Calculated properties

| crystal | space group | method | Ga 4s PDOS per atom integrated over occupied states | E_F-referenced center of mass of the occupied Ga 4s partial DOS [eV] | Ga 4p PDOS per atom integrated over occupied states | E_F-referenced center of mass of the occupied Ga 4p partial DOS [eV] | C 2p PDOS per atom integrated over occupied states | E_F-referenced center of mass of the occupied C 2p partial DOS [eV] |
|---|---|---|---|---|---|---|---|---|
| LaFe2Ga2C | P4/mmm, #123 | DFT (r2SCAN) | 1.2 | -6.85 | 2.2 | -2.95 | 3.3 | -4.02 |